According to r2SCAN+rVV10, P-62m TaN(10-11) on I41/a SrMoO4(001) has a shortest interfacial contact distance of 1.98 Å and a dipole potential step across the interface of 0.18 eV.

At the MACE-MPA-0 (machine-learned potential) level, NiSbO₂ in C222₁, no. 20 (+3% uniaxial strain along [100]) (remark: doubtful: it relaxed to a cell whose proportions differ from the given one's by over 8%) shows a volume of 16 Å³/atom.

According to strained cells' stresses (r2SCAN), BiLa₃O₇ in Cmcm, no. 63 has a longitudinal modulus used as AMSET input of 222 GPa.

At the G0W0+BSE level, SiO₂ (silicon dioxide) in P1, no. 1 shows a binding energy E_bind of the lowest momentum-direct exciton of 1.739 eV and a real part of the complex refractive index at 589 nm with excitonic effects of 1.407. As measured, SiO2 (amorphous, fused silica glass) has a refractive index of 1.458 (at 589 nm). As measured, SiO2 (α-quartz, P3121) has an exciton binding energy of 0.6 eV (single crystal, approximate, absorption edge minus first exciton peak).

At the r2SCAN level, Ca3OsO6 in P21/c shows a ΔHf of -2.5 eV atom⁻¹.

According to PET-MAD-S 1.6 (machine-learned potential), Sn₃HgPb₂Se₆ in C2/m, no. 12 (-3% uniaxial strain along [010]) (remark: without LO-TO splitting) has a top zone-centre optical mode of 200 cm-1.

At the r2SCAN level, Al₅NiRu₄ in C2/m, no. 12 (remark: without LO-TO splitting) shows a top zone-centre optical mode of 365 cm-1.

According to B3LYP, TiAl₇Cu₈O₁₆ in R3̄m, no. 166 has a crystal density of 4.96 g/cm³ and an energy relative to competing phases of 47 meV atom⁻¹.

At the r2SCAN level, the O 1s core level of BaZr(BO₃)₂ (barium zirconium borate) in R3̄, no. 148 (reference: IrO2, in space group 136) shows a binding energy relative to the valence band maximum of 528.86 eV, a chemical shift of the core level of -1.14 eV, an initial-state contribution to the core-level shift of -3.51 eV and a screening contribution to ΔEB of 2.37 eV.

According to r2SCAN, AlRhLa in Pnma, no. 62 has a first-neighbor distance r(Rh–Al) of 2.62 Å and a first-neighbor distance r(La–Rh) of 2.73 Å.

According to r2SCAN+rVV10, C₁₇H₁₂ClNO in P1̄, no. 2 has a N quadrupolar coupling constant CQ (absolute value) of 3.39 MHz, a maximum nitrogen nuclear quadrupole resonance (NQR) frequency of 2.90 MHz, a principal EFG component Vzz at the Cl site of 34.5 ×10²¹ V/m², an electric field gradient asymmetry η at the chlorine nucleus of 0.08, a Cl quadrupolar coupling constant CQ (absolute value) of 68.1 MHz and a maximum chlorine nuclear quadrupole resonance (NQR) frequency of 34.1 MHz.

According to r2SCAN+rVV10, C₁₅H₁₃ClN₄O in P1̄, no. 2 has a ΔE_hull of 275 meV atom⁻¹, a cohesion energy of 5.03 eV atom⁻¹ and a crystal density of 1.48 g/cm³.

According to r2SCAN, NiRuIr2 in Pmmm has a minimum Ir–Ir interatomic distance of 2.58 Å, a first-neighbor distance r(Ni–Ir) of 2.63 Å and a first-neighbor distance r(Ni–Ru) of 2.64 Å.

At the r2SCAN50 level, Ag substituting for V in scheelite-type LuVO4 in I41/a (1 in 4) shows a theoretical energy gap between occupied and unoccupied states of 5.194 eV.

At the r2SCAN level, Sn₂HfSc₃C₂ in P3m1, no. 156 shows an elastic modulus c11 of 225 GPa, an elastic modulus c12 of 61.3 GPa, an elastic modulus c13 of 53.0 GPa, an elastic modulus c33 of 217 GPa, an elastic modulus c44 of 69.3 GPa and an elastic modulus c14 of -3.4 GPa.

According to r2SCAN, Ba2Zn4Sn3Bi in P-4m2 has a volume of 26 Å³/atom.